{"formula": "zinc-blende Si0.5Ge0.5", "sg": "No. 216", "case": "defect pair of boron at the germanium position and a vacant germanium site, long-range-ordered alloy", "xc": "HSE06", "remark": "B_Ge–v_Ge(-1) can rearrange into a lower defect; another spin is within 0.1 eV", "defect magnetic moment μ in the q = -1 state [Bohr magnetons]": 0}